Task: estimate the GGA-PBEsol result for Au2Mg2Ba2Si3Ge (C2) (remark: doubtful: it relaxed to a cell whose proportions differ from the given one's by over 8%).
Answer: volume of the conventional unit cell 435.2 Å³ and number of atoms in the cell 20

Q: What does LDA give for TaW (Fd-3m)?
A: The volume of the conventional unit cell is 257.7 Å³, the number of atoms in the cell is 16 and the volume per atom is 16.11 Å³.